HSE06 hybrid DFT predicts that InCrF6 (space group R-3) has a theoretical smallest valence-to-conduction band separation at the same k-point of 5.18 eV.
r²SCAN+U gives tetragonal Pr2NiO4 (space group I4/mmm) (remark: 4f levels left out) a theoretical smallest valence-to-conduction band separation at the same k-point of 2.21 eV.
HSE06 hybrid DFT gives PbMgNiF6 (space group P-31c) a theoretical smallest valence-to-conduction band separation at the same k-point of 6.01 eV and a theoretical band gap including spin-orbit coupling of 5.64 eV.
HSE06 hybrid DFT predicts that CsClF4 (space group I4/mcm) has a theoretical smallest valence-to-conduction band separation at the same k-point of 5.71 eV and a theoretical band gap including spin-orbit coupling of 5.57 eV.